Computed values

## MnIr3 (P2/m, monoclinic)
HSE results
conventional cell volume (Z = 1): 56.50 Å³